* SrNbF6 (space group C2): DFT-r2SCAN main component Vzz of the EFG tensor at Sr 5.40 ×10²¹ V/m², quadrupole asymmetry parameter for strontium 0.31, Sr quadrupolar coupling magnitude 39.8 MHz, max. NQR freq. (Sr) 6.58 MHz, main component Vzz of the EFG tensor at Nb -10.9 ×10²¹ V/m², quadrupole asymmetry parameter for niobium 0.22
* La₂YFeBi (space group P4/mmm, No. 123): r2SCAN+rVV10 main component Vzz of the EFG tensor at Fe -9.81 ×10²¹ V/m², quadrupole asymmetry parameter for iron 0.00, main component Vzz of the EFG tensor at Bi 1.17 ×10²¹ V/m², quadrupole asymmetry parameter for bismuth 0.00, Bi quadrupolar coupling magnitude 11.9 MHz, max. NQR freq. (Bi) 1.98 MHz
* MgPd₉Te₂ (space group P4/mmm, No. 123): DFT-r2SCAN main component Vzz of the EFG tensor at Mg 0.20 ×10²¹ V/m², quadrupole asymmetry parameter for magnesium 0.00, Mg quadrupolar coupling magnitude 0.976 MHz, max. NQR freq. (Mg) 0.293 MHz, main component Vzz of the EFG tensor at Te 6.74 ×10²¹ V/m², quadrupole asymmetry parameter for tellurium 0.00
* Ca2Mn2Ni15 (space group R-3m): DFT-r2SCAN main component Vzz of the EFG tensor at Ca 1.76 ×10²¹ V/m², quadrupole asymmetry parameter for calcium 0.00, Ca quadrupolar coupling magnitude 1.73 MHz, max. NQR freq. (Ca) 0.371 MHz, main component Vzz of the EFG tensor at Mn 4.37 ×10²¹ V/m², quadrupole asymmetry parameter for manganese 0.00
* NbV₄In (space group F4̄3m, No. 216): DFT-r2SCAN main component Vzz of the EFG tensor at Nb -0.13 ×10²¹ V/m², quadrupole asymmetry parameter for niobium 0.00, Nb quadrupolar coupling magnitude 1.01 MHz, max. NQR freq. (Nb) 0.168 MHz, main component Vzz of the EFG tensor at V -2.77 ×10²¹ V/m², quadrupole asymmetry parameter for vanadium 0.02
* AgSbSO₂F₆ (space group P2₁/c, No. 14): DFT-r2SCAN main component Vzz of the EFG tensor at S -16.6 ×10²¹ V/m², quadrupole asymmetry parameter for sulfur 0.65, S quadrupolar coupling magnitude 27.9 MHz, max. NQR freq. (S) 14.9 MHz
* Sc₅RhAg₄ (space group P4/mmm, No. 123): DFT-r2SCAN main component Vzz of the EFG tensor at Rh -1.05 ×10²¹ V/m², quadrupole asymmetry parameter for rhodium 0.00
* LiPbSb (space group P4/nmm, No. 129): r2SCAN+rVV10 main component Vzz of the EFG tensor at Li -0.006 ×10²¹ V/m², quadrupole asymmetry parameter for lithium 0.00, Li quadrupolar coupling magnitude 0.0061 MHz, max. NQR freq. (Li) 0.0031 MHz, main component Vzz of the EFG tensor at Pb -15.4 ×10²¹ V/m², quadrupole asymmetry parameter for lead 0.00
* TlCoTc2O8 (space group C2/m): r2SCAN+U main component Vzz of the EFG tensor at Tl -10.0 ×10²¹ V/m², quadrupole asymmetry parameter for thallium 0.17, main component Vzz of the EFG tensor at Co -8.89 ×10²¹ V/m², quadrupole asymmetry parameter for cobalt 0.16, Co quadrupolar coupling magnitude 90.3 MHz, max. NQR freq. (Co) 19.3 MHz
* Zr₂CdIn (space group Cmmm, No. 65): DFT-r2SCAN main component Vzz of the EFG tensor at In -14.0 ×10²¹ V/m², quadrupole asymmetry parameter for indium 0.21, In quadrupolar coupling magnitude 261 MHz, max. NQR freq. (In) 43.3 MHz
* Na₂GeO₃ (space group Cmc2₁, No. 36): DFT-r2SCAN main component Vzz of the EFG tensor at Na -0.50 ×10²¹ V/m², quadrupole asymmetry parameter for sodium 0.77, Na quadrupolar coupling magnitude 1.25 MHz, max. NQR freq. (Na) 0.684 MHz, main component Vzz of the EFG tensor at Ge -12.0 ×10²¹ V/m², quadrupole asymmetry parameter for germanium 0.79
* CsBaCuBr₄ (space group P2₁/m, No. 11): r2SCAN+rVV10 main component Vzz of the EFG tensor at Cs -3.03 ×10²¹ V/m², quadrupole asymmetry parameter for cesium 0.92, Cs quadrupolar coupling magnitude 0.251 MHz, max. NQR freq. (Cs) 0.049 MHz, main component Vzz of the EFG tensor at Ba -7.65 ×10²¹ V/m², quadrupole asymmetry parameter for barium 0.91
* La₃Au₄Zn₂ (space group Amm2, No. 38): DFT-r2SCAN main component Vzz of the EFG tensor at Zn 1.18 ×10²¹ V/m², quadrupole asymmetry parameter for zinc 0.15, Zn quadrupolar coupling magnitude 3.47 MHz, max. NQR freq. (Zn) 1.04 MHz
* In2ZrNb2S6 (space group R32): r2SCAN+rVV10 main component Vzz of the EFG tensor at In -4.02 ×10²¹ V/m², quadrupole asymmetry parameter for indium 0.00, In quadrupolar coupling magnitude 75.1 MHz, max. NQR freq. (In) 12.5 MHz, main component Vzz of the EFG tensor at Zr -1.72 ×10²¹ V/m², quadrupole asymmetry parameter for zirconium 0.00
* LiB5O7(OH)2 (space group P21/c): DFT-r2SCAN main component Vzz of the EFG tensor at Li -0.021 ×10²¹ V/m², quadrupole asymmetry parameter for lithium 0.82, Li quadrupolar coupling magnitude 0.020 MHz, max. NQR freq. (Li) 0.011 MHz
* PtTeBr₂ (space group P1̄, No. 2): r2SCAN+rVV10 main component Vzz of the EFG tensor at Te 49.9 ×10²¹ V/m², quadrupole asymmetry parameter for tellurium 0.37